DFT results

According to DFT (r2SCAN), Zr2TiAl3 (P6_3/mmc, No. 194) has a d ln μ/d ln V of the magnetic moment μ of 3.73 and a bulk modulus B of 115 GPa. At the hybrid DFT (HSE06) level, Rb2NaPbF6 (I4/m, No. 87) shows a theoretical VBM–CBM gap of 1.28 eV. According to r2SCAN+rVV10, Ba6Bi2AsP (P2_1/c, No. 14) has an elastic constant C11 of 34.5 GPa, an elastic constant C12 of 24.0 GPa, an elastic constant C13 of 20.6 GPa, an elastic constant C22 of 52.1 GPa, an elastic constant C23 of 18.8 GPa and an elastic constant C33 of 40.6 GPa. According to hybrid DFT (HSE06), Y2Cu2O5 (Pnma, No. 62) has a net magnetic moment μ of 0.00 μB per atom. According to DFT (r2SCAN), ordered Hf0.5Zr0.5O2 (P2_1/c, No. 14) has a DOS effective mass m_d* of the conduction band of 1.9 m_0, a conduction band effective density of states N_c at room temperature of 6.4e+19 cm⁻³, an energy separation between the two lowest conduction bands of 0.00 eV, a hole effective mass m_p* of 2.0 m_0, a m*_DOS,h of 2.0 m_0 and an effective density of states in the valence band at room temperature of 7.1e+19 cm⁻³. According to r2SCAN+rVV10, C22H32CuF2N4O6 (P-1, No. 2) has a principal component of the electric field gradient at the copper site of -9.09 ×10²¹ V/m², a η_Q(Cu) of 0.14, a magnitude of C_Q(Cu) of 48.3 MHz, a max. NQR freq. (Cu) of 24.3 MHz, a principal component of the electric field gradient at the fluorine site of 27.1 ×10²¹ V/m² and a η_Q(F) of 0.18. According to DFT (r2SCAN), Ba2Si3 (Cmcm, No. 63) has a volume of 27.5 Å^3/atom. At the DFT (r2SCAN) level, Mn5Ga3 (Cmmm, No. 65) shows an elastic constant C44 of 76.6 GPa, an elastic constant C55 of 88.4 GPa and an elastic constant C66 of 82.7 GPa. According to r2SCAN shifted to the HSE06 gap, Li2Ti6O13 (C2/m, No. 12) has a long-wavelength index of refraction of 2.08, a high-frequency dielectric constant ε_∞ of 4.32, an optical constant n at 589 nm of 2.14, a long-wavelength refractive-index anisotropy of 0.094, a birefringence (λ = 589 nm) of 0.100 and an Abbe number of 23. According to r2SCAN+SOC, valence-band holes in CdH10C8O12 (P-1, No. 2) has a 300 K Seebeck coefficient when doped to 1e+18 carriers per cubic centimeter of 693 uV/K, a 300 K Seebeck coefficient when doped to 1e+19 carriers per cubic centimeter of 495 uV/K, a 300 K Seebeck coefficient when doped to 1e+20 carriers per cubic centimeter of 297 uV/K and a 300 K Seebeck coefficient when doped to 1e+21 carriers per cubic centimeter of 104 uV/K. According to hybrid DFT (HSE06), a (110)-oriented surface of MnFe2PdNi2 (P4/mmm, No. 123) (t_film = 7.4 Å) has a net magnetic moment μ of 2.06 μB per atom. According to r2SCAN+rVV10 with HSE06 band edges, Al4CO4(010) covered by Al(100), fit 2 (remark: this method failed a lab check: a barrier's change between two metals on one substrate) has a Schottky barrier to the conduction band of 1.91 eV and a Schottky barrier to the valence band of 3.30 eV. At the r2SCAN+SOC level, Sr2NbO3N (Cmcm, No. 63) shows a spin splitting of the valence band of 0.00 meV, a valence-band spin-splitting coefficient α of 0.00 eV Å, a conduction-band spin splitting Δ_c of 0.00 meV and a conduction-band spin-splitting constant α of 0.00 eV Å. At the DFT (r2SCAN) level, LaNiRuSi2 (I-4m2, No. 119) shows an electron-phonon resistivity at 300 K of 20.0 μΩ-cm. According to DFT (r2SCAN), Mg4CuAu5 (P4/mmm, No. 123) has a DOS at E_F of 0.25 per eV per atom. At the DFT (r2SCAN) level, Ba2LaThO6 (P2_1/c, No. 14) shows a theoretical band gap including spin-orbit coupling of 0.00 eV.